Computed values

With r2SCAN+rVV10, we obtain for SrPuO2I (P21/m) a magnetization M of 0.00 μB/atom. Calculations on C6H10MnN8O (P-1) with r2SCAN+rVV10 yield a Curie temperature TC of 80 K, a mean-field ordering temperature of 184 K and a Curie–Weiss θ of -191 K.